Q: What does G0W0+BSE give for C₅H₆N₂O₅ (space group P1̄) (4 GPa)?
A: The binding energy of the lowest direct exciton is 1.501 eV, the energy of the lowest bright exciton is 4.032 eV and the refractive index at 589 nm with excitons is 1.825.

Q: What does hybrid DFT (HSE06) give for Bi₂MoO₁₀Te₂ (space group C2/c)?
A: The calculated least direct gap is 3.50 eV, the calculated band gap with spin-orbit coupling is 3.23 eV and the calculated least direct gap with spin-orbit coupling is 3.32 eV.

Q: What does r2SCAN+rVV10 with HSE06 band edges give for interstitial H in BaGaAlTe4 (space group P4/nbm) (in the growth that favours it most)?
A: The formation energy with Fermi level at valence band top (charge +1) is 0.88 eV and the formation energy with Fermi level at valence band top (charge -1) is 3.68 eV.

Q: What does DFT (r2SCAN) give for BaO₇Sc₂Sm₂ (space group P4₂/mnm) (remark: 4f levels left out)?
A: The energy above hull is 0.0 meV/atom and the density is 6.32 g/cm³.

Q: What does DFT (r2SCAN) give for Pd₁₅SbZn₄ (space group P4/mmm)?
A: The unscreened plasma energy of free electrons is 3.86 eV, the least unscreened plasma energy over polarisations is 3.41 eV, the plasmonic quality −ε1/ε2 at 633 nm is 0.33, the sunlight absorbed by an opaque piece is 33 %, the daylight through a 10 nm film is 21 % and the width of hyperbolic range is 0.00 eV.

Q: What does r2SCAN+U give for GeMnO₆Sn (space group P4₂nm) (at 300 kelvin)?
A: The frequency below which heat is carried (50%) is 90 cm-1 and the frequency below which heat is carried (90%) is 218 cm-1.

Q: What does DFT (r2SCAN) give for HfO₈P₂Sr (space group C2/m)?
A: The bulk modulus is 68 GPa.

Q: What does r2SCAN + spin-orbit coupling give for Mn₃Rh₄Ta (space group P4/mmm)?
A: The spin magnetisation is 1.42 T.

Q: What does r2SCAN+rVV10 give for C₁₀H₁₀CoF₆O₅ (space group P1̄)?
A: The volume is 10.1 Å³ per atom.

Q: What does DFT (r2SCAN) give for Ba2SnO3 (space group P21/c)?
A: The density is 5.52 g/cm³, the energy above competing phases is 47 meV/atom and the cohesive energy is 5.05 eV/atom.

Task: estimate the DFT (PBEsol) result for AgAu₄Ti (space group C2/m) (remark: without LO-TO splitting).
Answer: highest zone-center phonon frequency 201 cm⁻¹

Q: What does DFT (r2SCAN) give for AgLaMgSn₂ (space group I4̄m2)?
A: The density is 6.61 g/cm³.